Calculated properties

TlCoMnS3 (thallium cobalt manganese sulfide) [P2_1/m]
functional: r2SCAN shifted to the HSE06 gap
calculated absorption threshold measured from the band-gap energy: 0.59 eV
photon energy at which the direct absorption coefficient reaches 10 μm⁻¹: 1.53 eV
direct absorption coefficient at 589 nm: 7.8 per μm
theoretical maximum power conversion efficiency of a 0.5 μm thick solar cell from direct absorption: 14.8 %

SrMn3O6 (strontium manganese oxide) [Cc]
functional: r2SCAN+U shifted to the HSE06 gap
calculated absorption threshold measured from the band-gap energy: 0.07 eV
photon energy at which the direct absorption coefficient reaches 10 μm⁻¹: 2.41 eV
direct absorption coefficient at 589 nm: 0.00 per μm
theoretical maximum power conversion efficiency of a 0.5 μm thick solar cell from direct absorption: 15.4 %

Rb2Cu2ThS4 (rubidium copper thorium sulfide) [C2/m]
functional: r2SCAN shifted to the HSE06 gap
calculated absorption threshold measured from the band-gap energy: 0.41 eV
photon energy at which the direct absorption coefficient reaches 10 μm⁻¹: 3.54 eV
direct absorption coefficient at 589 nm: 0.25 per μm
theoretical maximum power conversion efficiency of a 0.5 μm thick solar cell from direct absorption: 12.0 %

SrCa2AsN [P4/mmm]
functional: r2SCAN shifted to the HSE06 gap
calculated absorption threshold measured from the band-gap energy: 0.07 eV
photon energy at which the direct absorption coefficient reaches 10 μm⁻¹: 2.48 eV
direct absorption coefficient at 589 nm: 4.2 per μm
theoretical maximum power conversion efficiency of a 0.5 μm thick solar cell from direct absorption: 28.2 %